Simulation summary

| Formula | Space group | Method | Total magnetic moment per atom [μB/atom] |
|---|---|---|---|
| Rb2NaCdF6 | Fm-3m | r2SCAN | 0.1 |
| orthorhombic SrCuO2 | - | r²SCAN+U | 0.0 |